Computed values

compound, symmetry, method, "cell volume V (hexagonal axes, 42 atoms) [Å³]", volume per atom [Å³]
rhombohedral Sc5Al2N7, R-3m, GGA-PBE, 447.9, 10.67